1. Tl2InWO3F3 in R3, No. 146: HSE06 hybrid DFT cell volume V (hexagonal axes, Z = 3) 588.6 Å³
2. CuAu-ordered Ga2AsSb in P-4m2, No. 115: DFT (PBEsol) cell volume V 102.3 Å³, number of formula units Z 1
3. La2RuAlO6 in P4/mmm, No. 123: MACE-MPA-0 (machine-learned potential) cell volume V 118.9 Å³, number of formula units Z 1
4. Li5Pt2 in Cmmm: r2SCAN+rVV10 cell volume V (Z = 2) 194.5 Å³
5. Sc7Hf12TiMo4N24 in C2, No. 5: r2SCAN meta-GGA cell volume V 1072 Å³, number of formula units Z 2, volume per atom 11.17 Å³
6. Fe5Co in P-1, No. 2: SevenNet-0 (machine-learned potential) cell volume V 68.67 Å³, number of formula units Z 1
7. Na3HF2 in P-3m1, No. 164: PET-MAD-S 1.6 (machine-learned potential) cell volume V 74.99 Å³, number of formula units Z 1
8. La2O2Se in I4/mmm: r2SCAN meta-GGA cell volume V (10 atoms) 206.9 Å³, volume per atom 20.69 Å³